Simulation summary

At the r2SCAN meta-GGA level, Sr₉Tl₄H (space group I4/m) shows an electrons per atom (filled shells, Tl 6s) of 1.7, a band centre from the Fermi level (filled shells, Tl 6s) of -6.30 eV, an electrons per atom (filled shells, Tl 6p) of 3.5, a band centre from the Fermi level (filled shells, Tl 6p) of -0.82 eV, an electrons per atom (filled shells, H 1s) of 1.7 and a band centre from the Fermi level (filled shells, H 1s) of -4.51 eV.

At the r²SCAN+rVV10 level, a rock-salt NbN (100)/MgCu₂ (100) stack shows a work of separation of 1.76 J/m², a shortest distance across of 2.02 Å and a contact potential of -1.40 eV.

At the r2SCAN meta-GGA level, Mg₅Pd₄Al₄ (space group I4/m) shows a plasma frequency of 4.31 eV, a rms Fermi velocity of 7.44 ×10⁵ m/s, a resistivity times mean free path of 20.8 ×10⁻¹⁶ Ω m², a lowest plasma frequency of 3.60 eV, a highest plasma frequency of 5.46 eV and a resistivity times mean free path along best axis of 13.6 ×10⁻¹⁶ Ω m².

At the r2SCAN meta-GGA level, Sc₃CuSe (space group Cmcm) shows a field gradient Vzz (Cu) of -4.21 ×10²¹ V/m², a field gradient's asymmetry (Cu) of 0.26, a quadrupole coupling size (Cu) of 22.4 MHz, a highest NQR line (Cu) of 11.3 MHz, a field gradient Vzz (Se) of 1.94 ×10²¹ V/m² and a field gradient's asymmetry (Se) of 0.20.